Within HSE06, Sc3Zr (P4/mmm) (remark: doubtful: it includes the strain energy of another functional's geometry) is found to have an E_f of 0.05 eV atom⁻¹.

Hf1 Si1 Ta1 (P4/nmm) was studied in r2SCAN, where its E_f equals -0.70 eV atom⁻¹.

In1 Mg6 Zn1 (P-6m2) was studied in r2SCAN, where its E_f equals -0.06 eV atom⁻¹.

antifluorite K2S was studied in LAK, where its E_f equals -1.30 eV atom⁻¹. As measured, K2S (Fm-3m) has a formation enthalpy of -376 kJ/mol (298 K).

C1 Ta1 Ti2 (P6_3/mmc) was studied in optB88-vdW, where its E_f equals -0.48 eV atom⁻¹.

Within r²SCAN+rVV10, a random alloy of CdTe1−xSx (x = 0.629) (F-43m) is found to have an E_f of -0.66 eV atom⁻¹.

Within r2SCAN, Cs1 Fe4 La1 P4 (P4/mmm) is found to have an E_f of -0.71 eV atom⁻¹.

Within r2SCAN, Co2 Sn7 Sr3 (Cmmm) is found to have an E_f of -0.36 eV atom⁻¹.

Within MACE-MPA-0 (machine-learned potential), Co1 Mg2 N4 P1 (I-42m) is found to have an E_f of -0.50 eV atom⁻¹.

Within LAK, Ga2 Pd3 (I4/mmm) (remark: doubtful: it includes the strain energy of another functional's geometry) is found to have an E_f of -0.49 eV atom⁻¹.

LaSc2Cu (P4/mmm) was studied in r2SCAN, where its E_f equals -0.06 eV atom⁻¹.

Bi1 U1 (R-3m) was studied in r²SCAN+rVV10, where its E_f equals -0.36 eV atom⁻¹. Measurements on Bi1 U1 (Fm-3m) find a formation enthalpy of -17.6 kcal/mol (298 K).

SrCaOTe (P4/nmm) was studied in r2SCAN, where its E_f equals -2.53 eV atom⁻¹.

In1 La2 Pt4 Si3 (P-4m2) was studied in r2SCAN, where its E_f equals -1.09 eV atom⁻¹.

Within r²SCAN+U, F6 Fe1 Ge1 (P-1) is found to have an E_f of -2.65 eV atom⁻¹.

Within r²SCAN+U, F9 Na2 Rb3 U1 (P-3m1) is found to have an E_f of -3.30 eV atom⁻¹.

Ba1 Cd1 Cu2 Zn1 (I-4m2) was studied in r²SCAN+SOC, where its E_f equals -0.06 eV atom⁻¹.

Within r2SCAN, LaCoC2 (P41) is found to have an E_f of -0.31 eV atom⁻¹.

Sc2Ir3Sn2 (R3m) was studied in r2SCAN, where its E_f equals -0.84 eV atom⁻¹.

Within r2SCAN, La5 O12 Os2 (C2/m) is found to have an E_f of -2.88 eV atom⁻¹.

Ta2CoRu5 (I4/mmm) was studied in r2SCAN, where its E_f equals -0.16 eV atom⁻¹.

Within r2SCAN, C2 Hf3 Pt1 (P2_1/m) is found to have an E_f of -1.04 eV atom⁻¹.

La3FeIn (Pm-3m) was studied in r2SCAN, where its E_f equals -0.16 eV atom⁻¹.

Within r2SCAN, Ac1 As2 Cs3 O8 (P-3m1) is found to have an E_f of -2.19 eV atom⁻¹.